First-principles data

Q: What does r2SCAN+rVV10 with HSE06 band edges give for a missing Te atom in TiInCu3Te4 (space group P21/m) (site 2e at 0.53 0.25 0.53) (remark: By its imaginary polar vibration the perfect crystal would distort at 0 K, and these numbers are for the undistorted form)?
A: The relaxation energy (electron capture at charge +2) is 0.16 eV and the emission width at 300 K (electron capture at charge +2) is 0.22 eV.